First-principles data

* Pb3Zr5S in P6_3/mcm, dilute solid solution of copper: r²SCAN (remark: it replaces S; with a chemical potential of -3.92 eV for the replaced atom) solution energy referenced to the solute's elemental chemical potential -0.92 eV